First-principles data

Task: estimate the r²SCAN result for amorphous Zr73W27 (remark: a learned potential made the glass; this method failed its lab check).
Answer: κ_tot at 600 K 11.1 W/m-K